## Tb3WB7 (Cmcm)
r²SCAN results
elastic constant (C44): 161 GPa
elastic constant (C55): 190 GPa
elastic constant (C66): 159 GPa

## Sr2RhIrZn6 (R-3m, No. 166)
r²SCAN results
elastic constant (C11): 100 GPa
elastic constant (C12): 46.9 GPa
elastic constant (C13): 61.6 GPa
elastic constant (C33): 79.7 GPa
elastic constant (C44): 44.9 GPa
elastic constant (C14): -31.1 GPa

## BaMg3Si2 (C2/m)
r²SCAN results
elastic constant (C46): -7.3 GPa

## Sr6Ga5 (Immm, No. 71)
r²SCAN results
elastic constant (C11): 54.8 GPa
elastic constant (C13): 10.9 GPa
elastic constant (C22): 54.4 GPa
elastic constant (C23): 14.5 GPa
elastic constant (C33): 55.7 GPa

## C14H15O22S4Sc3 (P-1, No. 2)
r2SCAN+rVV10 results
elastic constant (C11): 45.2 GPa
elastic constant (C12): 20.7 GPa
elastic constant (C13): 21.7 GPa
elastic constant (C22): 61.2 GPa
elastic constant (C23): 12.5 GPa
elastic constant (C33): 78.0 GPa

## MgCd2ZnO4 (Imma, No. 74)
r²SCAN results
elastic constant (C44): 75.1 GPa
elastic constant (C55): 72.1 GPa
elastic constant (C66): 53.2 GPa

## Na-ordered P2-NaCo2O4
r2SCAN+U results
elastic constant (C11): 300 GPa
elastic constant (C12): 25.4 GPa
elastic constant (C13): 87.2 GPa
elastic constant (C22): 122 GPa
elastic constant (C23): 27.5 GPa
elastic constant (C33): 305 GPa

## TbCoSi (Pnma, No. 62)
r²SCAN results
elastic constant (C11): 209 GPa
elastic constant (C12): 43.3 GPa
elastic constant (C13): 78.7 GPa
elastic constant (C22): 194 GPa
elastic constant (C23): 60.5 GPa
elastic constant (C33): 105 GPa

## V2O3 (vanadium sesquioxide) (C2/c, No. 15)
r2SCAN+U results
elastic constant (C46): -17.5 GPa

## Y12Fe6Bi (Im-3, No. 204)
r²SCAN results
elastic constant (C11): 79.3 GPa
elastic constant (C12): 39.5 GPa
elastic constant (C44): 27.4 GPa

## Y4AuAsTe2 (P2/m, No. 10)
r2SCAN+rVV10 results
elastic constant (C44): 45.1 GPa
elastic constant (C55): 45.5 GPa
elastic constant (C66): 34.2 GPa
elastic constant (C15): -16.3 GPa
elastic constant (C25): 22.9 GPa
elastic constant (C35): -0.2 GPa

## Li2TeO3 (C2/c)
r2SCAN+rVV10 results
elastic constant (C44): 25.5 GPa
elastic constant (C55): 23.1 GPa
elastic constant (C66): 37.0 GPa
elastic constant (C15): -1.2 GPa
elastic constant (C25): 0.1 GPa
elastic constant (C35): 0.9 GPa

## TaMoFe4 (F-43m)
r²SCAN results
elastic constant (C11): 342 GPa
elastic constant (C12): 135 GPa
elastic constant (C44): 120 GPa

## Li6Zr6HCl18 (P1, No. 1)
r²SCAN results
elastic constant (C24): -0.7 GPa
elastic constant (C25): 3.2 GPa
elastic constant (C26): -0.8 GPa
elastic constant (C34): 0.5 GPa
elastic constant (C35): -3.2 GPa
elastic constant (C36): 0.5 GPa

## CrTa2O5N (Pmn2_1, No. 31)
r2SCAN+U results
elastic constant (C44): 222 GPa
elastic constant (C55): 118 GPa
elastic constant (C66): 121 GPa

## CrSbTe3 (Pnma, No. 62)
r2SCAN+rVV10 results
elastic constant (C11): 45.5 GPa
elastic constant (C12): 25.7 GPa
elastic constant (C13): 22.7 GPa
elastic constant (C22): 82.3 GPa
elastic constant (C23): 16.8 GPa
elastic constant (C33): 49.3 GPa